Calculated properties

[LDA] ordered SrTe0.75S0.25 (Pm-3m, No. 221) (remark: doubtful: it includes the strain energy of another functional's geometry): excess enthalpy over a mechanical mixture of Fm-3m SrS and Fm-3m SrTe = 71.00 meV per atom
[r2SCAN+rVV10] tetragonal V3B2 (110)/cubic Nb3Pt (110) interface: separation work = 5.59 J m⁻², shortest interatomic distance across the interface = 2.24 Å, work function of the film minus that of the substrate = 1.23 eV
[MACE-MPA-0 (machine-learned potential)] Cd2Zn3S3Te2 (R3m): Hill shear modulus = 18.72 GPa, VRH-averaged elastic modulus E = 49.53 GPa, C11 = 70.96 GPa, C12 = 37.26 GPa, C13 = 27.68 GPa, C33 = 93.56 GPa
[r2SCAN+rVV10] C27H41NO8S (P1, No. 1): hole eff. mass (2° from a) = 39 m0
[r²SCAN] Ni2ZnAs (P21/c): ΔE_f = -0.20 eV/atom
[PBEsol] V4In2CO (P-3m1, No. 164): softest optical mode frequency at q = 0 (negative if unstable) = 68.05 1/cm, basal-plane ρ_e-ph at 300 K = 57.75 μΩ·cm, c-axis electron-phonon resistivity at 300 K = 64.94 μΩ·cm, electron-phonon interaction constant lambda = 0.634, average distance an electron travels between collisions at 300 K = 3.788 nm
[r2SCAN+rVV10 with HSE06 band edges] monoclinic Mg3P2O8 (011)/monoclinic NdNbO4 (010) (remark: 4f levels left out): VBO (film relative to the substrate) = -0.52 eV, CBO (film relative to the substrate) = 1.54 eV
[r2SCAN+rVV10 with HSE06 band edges] tetragonal CuGaTe2 (110)/cubic CdSe (110): VBO (film relative to the substrate) = 1.07 eV, CBO (film relative to the substrate) = 0.884 eV